DFT results

* hexagonal FeGe, uniaxial strain ∥ [1-100]: -3.6%, transverse dimensions constant: r2SCAN meta-GGA lowest q = 0 optical phonon frequency ν_opt (minus sign if imaginary) 114.1 1/cm
* Ba2GeO4 (I4/mmm, no. 139), uniaxial [001] strain of +2%: PBEsol+D3 lowest q = 0 optical phonon frequency ν_opt (minus sign if imaginary) 106.2 1/cm
* MnFe3Se4 (P-42m): DFT (PBEsol) lowest q = 0 optical phonon frequency ν_opt (minus sign if imaginary) 70.49 1/cm
* LuFeSi (P-62m): PET-OMat-S (machine-learned potential) lowest q = 0 optical phonon frequency ν_opt (minus sign if imaginary) 91.45 1/cm